DFT results

Gd2(C2O4)(HPO3)2·4H2O (space group P-1) was studied in r²SCAN, where its enthalpy of formation equals -1.78 eV atom⁻¹. Li7Sr2CuN4 (space group Imm2) was studied in r²SCAN, where its volume per atom equals 13.7 Å³ per atom. Within r²SCAN, CaAuInAl (space group Cmc21) is found to have a width of the hyperbolic frequency range of 0.00 eV and an avg. Im ε_inter for λ from 800 to 2500 nm of 25. Hf3ZnN (space group Cmcm) was studied in Eliashberg theory (on r²SCAN's linear response, with PBEsol's spin-orbit correction), where its γ (r2SCAN, with SOC correction if any) equals 10.86 mJ/(mol K²), its anisotropic Eliashberg Tc with the r2SCAN functional (incl. SOC correction, if any) equals 1.1 K, its dimensionless e-ph coupling constant equals 0.49, its isotropic Eliashberg Tc equals 1.0 K, its r2SCAN Fermi-surface spread of the superconducting gap Δk, including any spin-orbit correction equals 33 % and its r2SCAN London penetration depth λL in the clean limit, including any SOC correction equals 63 nm.